| Compound | Symmetry | Theory | Conventional cell volume [Å³] | Number of formula units Z |
|---|---|---|---|---|
| CdClI | P$\bar{1}$, triclinic | HSE06+D3 | 189.8 | 2 |